Computed values

With r2SCAN + SOC, we obtain for Ta3VRu4 in Pmmm an orbital magnetic moment of vanadium with spins along the b axis of -0.007 Bohr magnetons and a V orbital moment for magnetization along the a axis of -0.022 Bohr magnetons. Calculations on tetragonal Sr₂TiSiO₆ in P4/mmm with DFT-r2SCAN yield a net magnetic moment μ of 0.00 Bohr magnetons per atom. Calculations on orthorhombic DyCo₃P₂ in Pmmn with DFT-r2SCAN yield a DOS at the Fermi level of 0.43 per eV per atom. Calculations on AcMnCuH6 in P-6m2 with DFT-r2SCAN yield a density of states at the Fermi level with spin-orbit coupling of 0.07 per eV per atom.